Simulation summary

According to r2SCAN + SOC, electrons as charge carriers in Cu1 In1 S3 Sr1 in P2_1/m, no. 11 (remark: The undoped crystal's own electrons and holes change the coefficient by 10 μV/K or more up to 10¹⁸ per cm³ at 900 K, and the second set's often at heavier doping and lower temperature too. Those values hang on the gap, and on giving electrons and holes the same relaxation time. r2SCAN usually makes a gap too narrow. HSE06 gives these bands a gap of 1.67 eV) has a (S²σ/τ)_max at T = 300 K subject to abs(S) ≥ 100 μV/K of 3.8 ×10¹⁰ W/(m K² s) and a (S²σ/τ)_max at T = 600 K subject to abs(S) ≥ 100 μV/K of 19 ×10¹⁰ W/(m K² s). According to r2SCAN+U, Ba1 O6 V1 W1 in C2, no. 5 has a magnetic moment on the vanadium atom of 0.80 Bohr magnetons. At the r²SCAN level, SrPuGe in P4/nmm shows an absolute value of eQV_zz/h at the germanium nucleus of 1.50 MHz and a position of the highest-frequency peak in the germanium NQR spectrum of 0.249 MHz. According to LDA, Al2 As1 Ga2 P3 in P3m1, no. 156 has a cell volume per atom of 20 Å³ per atom. At the r2SCAN+rVV10 shifted to the HSE06 gap level, Cl6 Fr2 Na1 Tm1 in Fm-3m, no. 225 shows a photon energy at which the direct absorption coefficient reaches 10 μm⁻¹ of 7.04 eV, a direct-transition absorption coefficient α(589 nm) of 0.00 per μm and an ideal PCE at 0.5 μm absorber thickness (direct transitions only) of 0.0 %. According to r²SCAN, Ca3 Ir1 O6 in R-3, no. 148 (at 300 K) has a κ_L of 7.5 W/m·K, an isotopically pure lattice thermal conductivity of 7.5 W/m·K, a lattice thermal conductivity κ_L for 100 nm grains of 4.3 W/m·K, a phononic thermal diffusivity of 3.2 mm²/s, a C_V/V of 2.36 MJ/(m³ K) and a heat-capacity-weighted anharmonic linewidth (% of frequency) of 1.5. According to r²SCAN, Ge1 O2 Sr1 in Pbcm, no. 57 has a net magnetic moment μ of 0.0 μ_B/atom. According to r2SCAN+rVV10, Br1 Cl2 K7 O2 in I4/mmm, no. 139 has a m_e* (∥ ab) of 0.47 m₀ and an electron effective mass along c of 0.58 m₀. According to r²SCAN, Ge1 N3 Ti4 in R-3m, no. 166 has a formation energy of -1.6 eV/atom. According to TM, neutral antisite Cr on the W sublattice (Cr_W) in Cr1 Mn4 W1 in F-43m, no. 216 (24-atom cell) has a DOS within ~0.4 eV of E_F of 1.395 states/eV per atom. According to SevenNet-l3i5 (machine-learned potential), LaLuCN2O2 in P3m1 has a minimum optical phonon frequency ω_min at the Γ point (imaginary modes negative) of 88.02 1/cm. At the r²SCAN level, As2 Cu1 Fe1 Sr1 in Cccm, no. 66 shows a net magnetic moment μ of 0.0 μ_B/atom. At the r2SCAN+rVV10 level, H4 Nd1 Pd3 in P2_12_12, no. 18 shows a cell volume per atom of 11 Å³ per atom. According to r²SCAN, substitutional Ga on the Au site (Ga_Au) in Au1 Cu1 Sn1 in I4/mmm, no. 139 (1 in 10) has a DOS within ~0.4 eV of E_F of 0.298 states/eV per atom. According to HSE12s, Cu1 Sn1 Zr2 in P4/mmm, no. 123 (on the lattice of Ti2CuSn) (remark: doubtful) has a mean magnitude of the group velocity on the Fermi surface of 4.375 10⁵ m/s. At the r2SCAN+rVV10 level, zinc tin gallium oxide glass (Sn/(Zn+Sn+Ga) = 0.38, Ga/(Zn+Sn+Ga) = 0.09) (remark: a learned potential made the glass; this method failed its lab check; its conductivities tend to be low) shows a harmonic (Allen-Feldman) thermal conductivity at 100 K of 0.459 W/m·K, a harmonic (Allen-Feldman) thermal conductivity at 150 K of 0.602 W/m·K, a harmonic (Allen-Feldman) thermal conductivity at 200 K of 0.699 W/m·K, a harmonic (Allen-Feldman) thermal conductivity at 250 K of 0.766 W/m·K, a harmonic (Allen-Feldman) thermal conductivity at 400 K of 0.869 W/m·K and a harmonic (Allen-Feldman) thermal conductivity at 500 K of 0.900 W/m·K. According to r2SCAN+U+rVV10, Cr3 I7 Te1 in P3m1, no. 156 has a m_e* (∥ ab) of 0.71 m₀ and an electron effective mass along c of 1.1 m₀. At the DD-RSH-CAM level, antisite Si on the C sublattice (Si_C) in 3C-SiC in F-43m, no. 216 (remark: further charges may be stable) shows a zero-phonon line (ZPL) for electron capture at q = +1 of 1.92 eV, a structural relaxation energy after a defect of charge +1 captures an electron of 0.41 eV, a mean phonon energy E_ph for capture of an electron by the +1 charge state of 85 meV, a lower-bound Huang-Rhys factor for capture of an electron by the defect with charge +1 of 4.8, a classical NMP barrier (e⁻ capture, initial charge state +1) of 1.42 eV and a photoluminescence peak energy for radiative recombination of a conduction-band electron with the defect in charge state +1 of 1.52 eV. At the r²SCAN level, Si64 Zn1 in P-43m, no. 215 shows a nearest-neighbour spacing d(Si–Si) of 2.35 Å and a nearest-neighbour bond length d(Zn–Si) of 2.45 Å. At the r²SCAN level, Al5 Au1 La1 in P4/mmm, no. 123 shows an Im ε_inter at ħω = 0.5 eV of 44, an Im ε_inter at ħω = 0.75 eV of 43, an Im ε_inter at ħω = 1 eV of 40, an Im ε_inter at ħω = 1.25 eV of 28, an Im ε_inter at ħω = 1.5 eV of 22 and an Im ε_inter at ħω = 2 eV of 21. At the r2SCAN with HSE06 band edges level, C on O's site in La3BO3N2 in Pnma (site 4c at 0.4 0.25 0.42, in the growth that favours it most) shows a formation energy ΔE_f with the Fermi level at the center of the bandgap of 1.92 eV. At the HSE06 level, Ga1 N2 Sc1 in Cm, no. 8 (+2% uniaxial strain along [010], other dimensions held) shows a calculated smallest direct gap of 2.854 eV, a strain energy of 4.290 meV atom⁻¹ and a uniaxial stress (tension positive) of 5.414 GPa. According to r2SCAN+rVV10, P6 S18 Zn4 in C2/m, no. 12 has an in-plane electron effective mass of 1.7 m₀, an electron density-of-states effective mass of 3.4 m₀, an electron effective density of states (Nc) at 300 K of 1.6e+20 cm⁻³, a CB1–CB2 separation of 0.23 eV, a m_h of 1.6 m₀ and a hole effective mass parallel to the layers of 1.2 m₀. According to r2SCAN+rVV10, a self-localized hole in S2 Zr1 in P6_3mc, no. 186 (remark: no self-trapped carrier was found) has a polaron binding energy of 0.00 eV. According to vdW-DF-cx, B3 C1 V2 W2 in Cm, no. 8 has a DOS within ~0.4 eV of E_F of 0.475 states/eV per atom. According to r²SCAN, the (001) Ca3 Ga11 surface in Immm, no. 71 has a surface formation energy of 0.7 J/m^2. At the r²SCAN level, Ni4PdPt3 in P4mm shows an absolute local spin moment on Pd including SOC of 0.26 Bohr magnetons, an absolute local spin moment on Pt including SOC of 0.35 Bohr magnetons and a total spin magnetic moment with spin-orbit coupling of 4.73 μB per formula unit. According to r2SCAN+U, with independent particles, Co1 O5 Re2 Ta1 in Pm, no. 6 (gap: HSE06, wavelength: 365, period: 100, width: 30, height: 150) has a film RI at 365 nm of 2.33 and a film extinction coefficient at 365 nm of 1.81. According to r²SCAN, Ba3 O16 P4 Sc2 in P2_1/c, no. 14 has a convex hull distance ΔE_hull of 0.0 meV atom⁻¹, a cohesive energy E_c of 6.09 eV/atom and a volumetric mass density of 4.11 g/cm^3. According to r2SCAN+rVV10, AgTeSe in R3m has a free-carrier plasma energy without interband screening of 4.57 eV, a position of the lowest plasmon resonance of 15.08 eV, a solar absorptance of an opaque sample of 51 %, a spectral width of the hyperbolic regime of 0.00 eV and an average interband ε₂ between 800 and 2500 nm of 8.2. At the r²SCAN level, Al1 In1 Ir6 V4 in I4/mmm, no. 139 shows a formation energy of -0.5 eV/atom. According to LDA+U, the (11-20) LiNbO3-type LiUO3 surface (10.8 Å film) has a maximum local spin moment of 0.852 Bohr magnetons.